DFT results

- HgSbO2F in P21/m: rVV10 unit cell volume 165.6 Å³, number of formula units Z 2, volume per atom 16.56 Å³
- La₂PBr₂ in No. 164: r2SCAN+rVV10 unit cell volume (Z = 1) 157.2 Å³
- Sr₄Pt in No. 64: r2SCAN+rVV10 unit cell volume (20 atoms) 902.2 Å³
- SeI₂ (selenium(II) iodide) in No. 136: r2SCAN+D3(BJ) unit cell volume 251.8 Å³, number of formula units Z 2, volume per atom 41.96 Å³
- CsPbBr₂I in No. 38: r²SCAN unit cell volume (Z = 2) 447.7 Å³, volume per atom 44.77 Å³
- Ag3InHfO5 in P31m: r2SCAN+rVV10 unit cell volume (60 atoms) 879.0 Å³
- AlInSbBi in No. 25: PBE+D3(BJ) unit cell volume (Z = 1) 107.5 Å³
- 3C-carborundum in No. 216: SCAN unit cell volume (Z = 4) 82.98 Å³
- Ag₂Cd₂I₃Cl₃ in No. 8: PET-OMAD-S (machine-learned potential) unit cell volume 581.9 Å³, number of formula units Z 2, volume per atom 29.10 Å³
- ZnPbP₁₄ in No. 62: r²SCAN unit cell volume (Z = 4) 1372 Å³
- Y₂Zr₃C₂N₃ in No. 139: r²SCAN unit cell volume (20 atoms) 269.2 Å³, volume per atom 13.46 Å³
- Ba₂SrUO₆ in No. 14: r²SCAN unit cell volume 348.6 Å³, number of atoms in the cell 20, volume per atom 17.43 Å³
- Cu13MoSi3S16 in P-43n: r²SCAN unit cell volume (Z = 2) 1146 Å³, volume per atom 17.36 Å³
- YLuO₃ in No. 156: GGA-PBE unit cell volume (5 atoms) 66.83 Å³
- D022 niobium trialuminide: GGA-PBE unit cell volume 128.0 Å³, number of atoms in the cell 8
- Cs₄Li₃Fe₂Cr₃O₁₆ in No. 143: r2SCAN+U unit cell volume 505.1 Å³, number of atoms in the cell 28
- SrZnRuO₄ in No. 107: revPBE unit cell volume (14 atoms) 185.7 Å³
- Ba2AuO4 in I4/mmm: r²SCAN unit cell volume (Z = 2) 229.3 Å³
- InAl₃Se₄ in No. 186: rev-vdW-DF2 unit cell volume 418.9 Å³, number of formula units Z 2
- RaSc₂Os in No. 129: r²SCAN unit cell volume (Z = 6) 815.8 Å³
- AgBaCoH₆ in No. 216: WC unit cell volume 382.6 Å³, number of atoms in the cell 36
- W₂O₃ (tungsten sesquioxide) in No. 167: HSEsol+SOC unit cell volume (hexagonal axes) 307.6 Å³, number of atoms in the cell 30
- Cd₂SnGeP₂Bi₂ in No. 5: r²SCAN unit cell volume 472.0 Å³, number of formula units Z 2
- CsCl-type caesium hydride: PET-MAD-S 1.6 (machine-learned potential) unit cell volume (Z = 1) 55.70 Å³, volume per atom 27.85 Å³
- La₂InSi₂ in No. 71: PET-MAD-S 1.6 (machine-learned potential) unit cell volume 251.6 Å³, number of formula units Z 2, volume per atom 25.16 Å³
- LiNiO₂ (lithium nickel dioxide) in No. 70: GGA-PBEsol unit cell volume (64 atoms) 529.2 Å³
- Y4SbS3 in Cmmm: HSE unit cell volume (16 atoms) 368.6 Å³
- Yb₂NiRuO₆ in No. 12: r2SCAN+U unit cell volume (20 atoms) 227.0 Å³, volume per atom 11.35 Å³
- SnMg₃Hf₄O₁₂ in No. 204: MACE-MPA-0 (machine-learned potential) unit cell volume 484.1 Å³, number of formula units Z 2, volume per atom 12.10 Å³
- LaCoO₃ (lanthanum cobaltate) in No. 62: r2SCAN+U unit cell volume 238.6 Å³, number of formula units Z 4
- PuPt in Cmcm: r²SCAN unit cell volume 185.4 Å³, number of formula units Z 4, volume per atom 23.17 Å³
- GeCO₄ in No. 9: MACE-MPA-0 (machine-learned potential) unit cell volume 314.6 Å³, number of atoms in the cell 24, volume per atom 13.11 Å³